crystal, space group, functional, result
CuAg3Zn2Sn2S8, P1, PBEsol, cell volume 345.5 Å³; number of formula units Z 1
rhenium heptoxide, "P2_12_12_1, orthorhombic", vdW-DF-cx, conventional cell volume 1067 Å³; number of formula units Z 8; volume per atom 14.82 Å³